DFT results

Crystal & Space group & System & Method & Result \\
\hline
monoclinic WO₂(TeO₃) & #9 & p-type transport & r2SCAN with spin–orbit coupling & highest power factor over relaxation time (300 K) 11 ×10¹⁰ W/(m K² s); highest power factor over relaxation time (600 K) 25 ×10¹⁰ W/(m K² s); highest power factor over relaxation time (900 K) 32 ×10¹⁰ W/(m K² s) \\
monoclinic Y₂Ag₃ScS₆ & #12 & - & r2SCAN shifted to the HSE06 gap & refractive index at long wavelengths 2.48; electronic permittivity 6.17; refractive index at 589 nm 2.64; birefringence at long wavelengths 0.150; birefringence at 589 nm 0.177; onset of direct absorption at 1 per μm 2.99 eV \\